DFT results

At the r2SCAN+rVV10 level, rhombohedral La2Ga2Se (R-3m, no. 166) shows a ρ × λ (worst axis) of 39.0 ×10⁻¹⁶ Ω m². According to r2SCAN+rVV10, triclinic C18H14O4 (P-1, no. 2) has a computed direct gap E_g^dir of 1.78 eV. According to r2SCAN with HSE06 band edges, a TiSi contact to AlGaAs2 (001) (remark: this method failed a lab check: a barrier's change between two contacts on one III–V crystal; this method failed a lab check: a barrier's change between two nitrides or other such compounds on Si or Ge) has a Schottky barrier Φ_n of 0.70 eV and a Schottky barrier Φ_p of 1.04 eV. According to r2SCAN meta-GGA, tetragonal La2Ni3RuGe4 (P-4m2, no. 115) has a real relative permittivity (n² − k²) at 633 nm of 0.54 and an imaginary part of the relative permittivity at 633 nm of 19. According to r2SCAN+rVV10, orthorhombic Ba2AsS3I(010) (Pnma, no. 62) has a surface formation energy of 0.44 J/m2. According to r2SCAN meta-GGA, a neutral O vacancy in BaCuTe2O7 (Ama2) (site 4b at 0.25 0.48 0.97, O-rich) has a defect formation enthalpy ΔH_f of 1.98 eV. At the MS2 level, orthorhombic chromium arsenide shows a spin moment at the Cr site of 2.52 μ_B and a spin moment at the As site of 0.00 μ_B. In experiments on it, the ordered moment is 1.67 μB (MnP type, for Cr, double helix). At the r2SCAN meta-GGA level, hexagonal CsCr3Se3 (P63/m, no. 176) shows a heat of formation of -0.88 eV per atom. According to r2SCAN meta-GGA, NbFeCo (Imma) has a saturation magnetization of 1.26 T and a spin polarization ratio at the Fermi level of 8 %. At the r2SCAN+rVV10 level, monoclinic LiSn(NH2)3 (P21/c, no. 14) (remark: without LO-TO splitting) shows a highest optical phonon frequency at Γ of 3559 cm⁻¹. At the r2SCAN meta-GGA level, tetragonal YAgOTe (P4/nmm, no. 129) (at 300 K) shows a phonon frequency below which 50% of the heat is carried of 120 cm⁻¹ and a phonon frequency below which 90% of the heat is carried of 413 cm⁻¹. According to r2SCAN+U, cubic Rb2MnVF6 (Fm-3m, no. 225) has an average spin moment per Mn atom including induced moments of 5 μ_B and an average spin moment per V atom including induced moments of 3 μ_B.